formula, space group, theory, cohesive energy per atom [eV atom⁻¹], measured
Tl₂O (thallium(I) oxide), "R3̄m, No. 166", r²SCAN+rVV10, 3.20, cohesive energy = 2.69 eV per atom (heats of formation)
KH, Fm-3m, DFT (r2SCAN), 1.89, cohesive energy = 1.89 eV per atom